crystal	space group	theory	energy above hull (E_hull) [meV per atom]	crystal binding energy relative to isolated atoms [eV per atom]	DOS(EF) [per eV per atom]	bare Sommerfeld coefficient [mJ/(mol K²)]	volumetric mass density [g/cm3]
Ba3Sr3Pd4	Amm2	DFT-r2SCAN	46	3.27	0.29	6.8	5.64